crystal & symmetry & functional & best power factor with holes, as a mean over directions, by a model fitted to full matrix elements [μW/(cm K²)] \\
\hline
Zn2SnS4 & I-42m & a model fitted to full electron-phonon transport (PBEsol, on bands fitted to HSE06's, with spin-orbit coupling) & 10 \\